DFT results

r2SCAN+rVV10 run on Ga₁₂Sb₃₈Se₅₀ glass (remark: a learned potential made the glass) finished: density (d) = 5.242 g/cm3, E = 24.492 GPa, mean coordination = 2.840, mean bond distance = 2.626 angstrom, E_form = -0.255 eV per atom
HSE06+D3 run on AgAuN₄Te₂ in P-1, #2, +0.75% uniaxial deformation along [010] finished: calculated direct band gap = 1.163 eV, strain energy per atom = 0.043 meV atom⁻¹, uniaxial stress (+ tensile, − compressive) = 0.077 GPa
r2SCAN run on Mg₃Rh₄Cu in Pmmm, #47 finished: formation enthalpy = -0.31 eV per atom
HSE06 run on YMn3Ga9 in C2/m, on the lattice of YMn3Al9 finished: calculated VBM–CBM gap = 0.00 eV
phonons alone in r2SCAN, at 300 K run on Sc₂Ti₃N₄ in Immm, #71, spin-orbit: if heavy finished: phonon contribution to the electrical resistivity at 300 K at the r2SCAN level, with any spin-orbit coupling (SOC) correction included = 44.56 micro-ohm cm, electron MFP at 300 K (r²SCAN, incl. SOC correction if any) = 4.7 nm
r2SCAN+rVV10 run on Ra₂CdAs₂ in Cmc2₁, #36 finished: main component V_zz of the EFG tensor at Cd = -5.76 ×10²¹ V/m², EFG asymmetry (Cd) = 0.74
HISS run on CuYIn in P6₃/mmc, #194 finished: lowest zone-center optical phonon frequency (negative if imaginary) = 42.70 cm^-1
r2SCAN+rVV10 run on Ba8PdPt3 in R-3m finished: R at λ = 450 nm = 24 %, R at λ = 550 nm = 42 %, R at λ = 633 nm = 40 %, R at λ = 650 nm = 42 %
rev-vdW-DF2 run on AsOF in P2₁, #4, ε_biax = +1% in the (010) plane finished: maximum distance from F to its first-shell neighbors = 1.823 angstrom, strain perpendicular to the (010) plane = -0.545 %
r2SCAN run on SrZnOS in P63mc finished: rms displacement of S along c at 298 K = 0.101 angstrom, rms displacement of S perpendicular to c at 298 K = 0.087 angstrom
PBEsol run on AcLaTl₂Te₃Se in Pm, #6 finished: polycrystalline P-wave velocity = 2.724 km/s, isotropic aggregate V_S = 1.537 km/s, Debye temperature derived from elastic moduli = 154.1 K
r2SCAN+U run on NiMnO₂(OH) in Cmc2₁, #36 finished: volume per atom = 9.2 A^3/atom
r2SCAN run on CaYAg₂ in P4/mmm, #123 finished: unscreened free-carrier plasma energy ħω_p = 5.55 eV, energy of the lowest-lying plasmon = 10.48 eV, quasi-static Q_LSPR (−ε_1/ε_2) at 633 nm = 0.53, solar absorptance of an opaque sample = 35 %, fraction of daylight transmitted by a 10-nm-thick film = 52 %, spectral extent of optical hyperbolicity = 0.00 eV
r2SCAN run on Sc₈Ge₃PS₄ in R-3m, #166 finished: R at λ = 450 nm = 37 %, R at λ = 550 nm = 42 %, R at λ = 633 nm = 43 %, R at λ = 650 nm = 43 %
r2SCAN+U run on Ba₃Fe₂O₆(103) in I4/mmm, #139, Ba-terminated, with O beneath, from the bulk band edges finished: CBM depth below vacuum = 1.26 eV
r2SCAN run on Ta₄W₃Cr in P4/mmm, #123 finished: bulk modulus B_0 = 233 GPa